First-principles data

We ran r2SCAN meta-GGA on trigonal Ta₄W₂Ti₃ (P3̄m1) and found that its intrinsic resistivity at 300 K is 48 uOhm cm.
When TiPtS3Se (P3m1) (-1.6% biaxial strain in the (0001) plane) is calculated with HSE06+D3(BJ), the computed electronic band gap is 0.6 eV.
We ran r2SCAN meta-GGA on orthorhombic RhAsS (Pca2₁) (T = 300 K) and found that its 3rd-order/2nd-order force ratio in percent for thermal displacements with classical statistics is 11, its four-phonon percentage of the total scattering rate of heat-carrying phonons is 2 and its coherence contribution to lattice thermal conductivity in percent is 0.00.
We ran PBEsol+SOC on cubic MnRuIrGe (F4̄3m) and found that its electronic DOS in a window of about ±0.2 eV centered on the Fermi energy is 0.601 states/eV per atom, its largest local magnetic moment (spin contribution) is 3.328 Bohr magnetons and its max. abs. orbital moment on a single atom is 0.061 Bohr magnetons.
When monoclinic Ba₃Ge₂N₂ (P2₁/m) is calculated with r2SCAN+rVV10, the imaginary part of the dielectric constant due to interband transitions at 0.5 eV is 1.0, the imaginary part of the dielectric constant due to interband transitions at 0.75 eV is 0.25, the imaginary part of the dielectric constant due to interband transitions at 1 eV is 1.1, the imaginary part of the dielectric constant due to interband transitions at 1.25 eV is 1.8, the imaginary part of the dielectric constant due to interband transitions at 1.5 eV is 2.3 and the imaginary part of the dielectric constant due to interband transitions at 2 eV is 7.2.
When trigonal CaLu₂S₃ (P3̄m1) is calculated with TASK, the electronic DOS in a window of about ±0.2 eV centered on the Fermi energy is 0.267 states/eV per atom.
When triclinic CaMg(HAsO₄)₂·2H₂O (P1̄) is calculated with r2SCAN+rVV10, the mean atoms-in-molecules (AIM) charge on Ca is 1.65 e, the mean atoms-in-molecules (AIM) charge on Mg is 1.78 e, the mean atoms-in-molecules (AIM) charge on H is 0.64 e, the mean atoms-in-molecules (AIM) charge on As is 2.84 e and the mean atoms-in-molecules (AIM) charge on O is -1.29 e.
We ran r2SCAN meta-GGA on Ni2GaP (P21/c) and found that its density of states at the Fermi level is 0.32 per eV per atom.
We ran r2SCAN meta-GGA on monoclinic CsNa₂HgF₆ (C2/m) and found that its magnetic moment per atom is 0.0 μB/atom.
We ran r2SCAN meta-GGA on cubic HfTi₇N₈ (Fm3̄m) and found that its average interband ε₂ between 800 and 2500 nm is 8.5.
We ran r2SCAN meta-GGA on monoclinic Y₆P₃Se₂S (C2/m) and found that its density of states at the Fermi level is 0.33 per eV per atom.
We ran r2SCAN meta-GGA on monoclinic RhPt (C2/m) and found that its bare plasma frequency ωpl is 7.59 eV, its r.m.s. Fermi speed is 4.39 ×10⁵ m/s, its ρ·λ is 4.10 ×10⁻¹⁶ Ω m², its lowest free-carrier plasma energy is 6.69 eV, its largest intraband plasma frequency is 8.08 eV and its ρλ along the most favorable axis is 3.74 ×10⁻¹⁶ Ω m².